LDA gives monoclinic Ga₄TeSe₂S (Pm) an orientationally averaged effective hole mass (harmonic average) of 0.244 m₀.

As measured, EuS (Fm-3m) has a zone-centre LO phonon of 33 meV (approximate value). BEEF-vdW predicts that rock-salt europium sulfide (Fm3̄m) (remark: the same as without the splitting, since it is a metal in BEEF-vdW) has a frequency of the highest optical mode at Γ with LO–TO splitting of 177 cm⁻¹.

r2SCAN gives Cr5S8 (C2/m) a bulk modulus B of 70 GPa.

r2SCAN predicts that monoclinic Sc₄Ni₂Zn₅ (P2/m) has a nearest-neighbour Zn–Zn distance of 2.51 Å, a nearest-neighbour Ni–Ni distance of 2.54 Å, a closest Ni–Zn contact distance of 2.55 Å and a closest Sc–Ni contact distance of 2.57 Å.

r2SCAN gives orthorhombic TiMoB₄ (Immm) a rigidity modulus of 228 GPa, an E-modulus of 543 GPa, a Poisson's ratio of 0.19, a mass density of 6.04 g cm⁻³, a bulk modulus of 289 GPa and a universal anisotropy index (5G_V/G_R + K_V/K_R − 6) of 0.20.

r2SCAN+rVV10 shifted to the HSE06 gap gives orthorhombic BaSr₂As₄ (Fdd2) a long-wavelength limit of the optical refractive index n_∞ of 3.17, an ε_∞ of 10.0, an optical constant n at 589 nm of 3.70, a birefringence in the long-wavelength limit of 0.627, a birefringence at 589 nm of 1.287 and a direct optical absorption onset E_onset at 1 μm⁻¹ of 1.34 eV.

r2SCAN gives rhombohedral LaPd₂Cd (R3̄m) a mass density of 8.715 g cm⁻³, a mean nearest-neighbour distance of 2.822 Å, an a of 4.645 Å, a unit-cell edge length c of 14.20 Å and an average distance from the Cd site to its 6 nearest neighbors of 2.758 Å.

r2SCAN+rVV10 gives monoclinic Li₄In₆Se₁₁ (C2) an atomic volume of 27 Å3/atom.